Computed values

* SmCo2Be2 (C2/m): r²SCAN cell volume (Z = 2) 137.9 Å³
* orthorhombic Ra2SrS3 (Immm, orthorhombic): HSE cell volume 397.3 Å³, number of atoms in the cell 12, volume per atom 33.11 Å³
* trigonal ZnSnN2 (P3m1, trigonal): HSE06+D3 volume of the conventional unit cell (4 atoms) 47.16 Å³
* GeNbS2 (P-6m2): r²SCAN unit cell volume 75.72 Å³, number of formula units Z 1
* monoclinic Ca2P2Se6 (P2_1/c, monoclinic): r²SCAN unit cell volume (20 atoms) 506.4 Å³
* tetragonal CsF2 (I4/mmm, tetragonal): HSE unit cell volume 131.1 Å³, number of formula units Z 2
* cubic YRh2Si (Fm-3m, cubic): r²SCAN unit-cell volume 256.8 Å³, number of formula units Z 4
* tetragonal PdCoSn4 (P4/mmm, tetragonal): GGA-PBEsol unit-cell volume (Z = 1) 123.3 Å³
* cubic CrFe3 (Pm-3n, cubic): PET-OMat-S (machine-learned potential) volume of the unit cell (Z = 2) 93.75 Å³
* InZnGa6 (P4/mmm): PET-OMat-S (machine-learned potential) cell volume V 157.4 Å³, number of formula units Z 1
* IrCoNiSi6 (I4mm): GGA-PBE cell volume V (18 atoms) 250.4 Å³, volume per atom 13.91 Å³
* CaCu2SiS4 (I-42m): LDA volume of the conventional unit cell (Z = 2) 299.2 Å³
* SnPt3SSe7 (Pm): PBE+D3(BJ) cell volume 250.9 Å³, number of formula units Z 1, volume per atom 20.91 Å³
* triclinic Dy2HfO5 (P-1, triclinic): r²SCAN conventional cell volume 430.1 Å³, number of atoms in the cell 32
* trigonal Pd2AgSn2 (P-3m1, trigonal): r2SCAN+SOC unit cell volume 98.21 Å³, number of formula units Z 1
* BaAl2Si2O8 (C2/c): r²SCAN cell volume V 1480 Å³, number of atoms in the cell 104
* delta2-MoN: r²SCAN unit cell volume 40.02 Å³, number of formula units Z 2
* trigonal GaVO4 (P3_121, trigonal): r²SCAN volume of the conventional unit cell (Z = 3) 278.5 Å³
* tetragonal MgCdTe2 (P-4m2, tetragonal): PBEsol+D3(BJ) unit cell volume 129.4 Å³, number of formula units Z 1, volume per atom 32.34 Å³
* monoclinic Ga2Al5PAs6 (Cm, monoclinic): PET-OMAD-S (machine-learned potential) volume of the unit cell (28 atoms) 629.3 Å³
* tetragonal AgGaO2 (I-42d, tetragonal): SCAN+rVV10 unit-cell volume 214.3 Å³, number of atoms in the cell 16
* orthorhombic InAsO3 (Pnma, orthorhombic): r²SCAN unit-cell volume 250.4 Å³, number of formula units Z 4
* tetragonal ScHfN2 (I4_1/amd, tetragonal): r²SCAN volume of the conventional unit cell 548.2 Å³, number of atoms in the cell 48, volume per atom 11.42 Å³
* hexagonal Hf2GeAs (P6_3/mmc, hexagonal): r²SCAN unit cell volume 161.0 Å³, number of atoms in the cell 8